Crystal & Symmetry & Functional & Remark & Result \\
\hline
Pb$_5$STe$_3$Se & Imm2, orthorhombic & BLYP & - & conventional cell volume 728.9 Å³; number of formula units Z 2 \\
CaBi2F8 & C2/m & DFT (r2SCAN) & - & unit-cell volume (Z = 2) 302.7 Å³; volume per atom 13.76 Å³ \\
SSe4TeY4 & Cm & DFT (PBEsol) & - & unit cell volume 560.0 Å³; number of formula units Z 2 \\
Y$_2$CO & R$\bar{3}$m, rhombohedral & DFT (r2SCAN) & - & unit cell volume (hexagonal axes, Z = 3) 184.0 Å³; volume per atom 15.33 Å³ \\
scheelite-type zirconium germanate & - & r2SCANh & - & volume of the conventional unit cell 249.4 Å³; number of formula units Z 4; volume per atom 10.39 Å³ \\
Ni2Co5CuAl8 & Amm2 & DFT (r2SCAN) & - & unit-cell volume (32 atoms) 374.6 Å³; volume per atom 11.70 Å³ \\
arsenic trisulfide & Pnma, orthorhombic & r2SCAN+D3(BJ) & - & cell volume V (Z = 4) 437.6 Å³ \\
Y-Hf-Al compound YHfAl$_6$ & P$\bar{6}$m2, hexagonal & r2SCAN+SOC & - & unit cell volume (Z = 1) 144.1 Å³ \\
potassium tetrafluorocuprate(II) & Fmmm, orthorhombic & PET-OMat-S (machine-learned potential) & not the ground state & cell volume V (28 atoms) 445.7 Å³ \\
neodymium ruthenium bromide (NdRuBr) & C2/m, monoclinic & vdW-DF-cx & - & unit cell volume (Z = 4) 329.2 Å³ \\
BaPdS2 & Cmcm & hybrid DFT (HSE06) & - & volume of the conventional unit cell 414.6 Å³; number of formula units Z 4 \\
Mo$_3$PtS$_7$Te & Pm, monoclinic & r2SCAN+D3(BJ) & - & unit-cell volume 237.8 Å³; number of atoms in the cell 12; volume per atom 19.81 Å³ \\
dizirconium silicide & P6$_3$/mmc, hexagonal & PET-OMat-S (machine-learned potential) & - & volume of the unit cell 114.6 Å³; number of atoms in the cell 6 \\
Mg$_2$(BO$_3$)F & Pnma, orthorhombic & PBE0 & - & volume of the conventional unit cell (28 atoms) 272.4 Å³ \\
rhodium germanide (Rh$_2$Ge$_3$) & R$\bar{3}$c, rhombohedral & DFT (r2SCAN) & - & unit cell volume (hexagonal axes) 531.6 Å³; number of atoms in the cell 30 \\
Y-Zn-Ag compound YZn$_4$Ag & F$\bar{4}$3m, cubic & vdW-DF3-opt1 & - & cell volume 400.1 Å³; number of atoms in the cell 24 \\